| crystal | symmetry | method | result |
|---|---|---|---|
| beta-Y2NCl3 | - | r²SCAN | total (electronic + ionic) dielectric constant 8 |
| Al8N2P4SbAs | Amm2 | GGA-PBEsol | computed electronic band gap 0.0 eV |